First-principles data

We ran r²SCAN on hexagonal AlPt2 [P6_3/mmc] and found that its unit cell volume (Z = 2) is 88.44 Å³.
When orthorhombic MgTe2O5 [Pbcn] is calculated with r²SCAN+D3, the conventional cell volume (32 atoms) is 459.2 Å³.
We ran r²SCAN on orthorhombic SnHfO4 [Pnc2] and found that its unit-cell volume is 144.8 Å³ and its number of atoms in the cell is 12.
When V8Mo3WNi4 [I4/mmm] is calculated with GGA-PBEsol, the cell volume V is 413.3 Å³, the number of formula units Z is 2 and the volume per atom is 12.91 Å³.
When tetragonal LiInO [P4/mmm] is calculated with WC, the unit cell volume is 40.46 Å³, the number of atoms in the cell is 3 and the volume per atom is 13.49 Å³.
We ran MACE-MPA-0 (machine-learned potential) on Gd2NiZn3 [Pmm2] and found that its cell volume (6 atoms) is 121.8 Å³.
We ran r²SCAN on orthorhombic InAg3Cs2 [Pmma] and found that its unit cell volume is 386.6 Å³ and its number of formula units Z is 2.
When cubic TiHfPb2O6 [Fm-3m] is calculated with r²SCAN, the unit cell volume is 518.1 Å³ and the number of formula units Z is 4.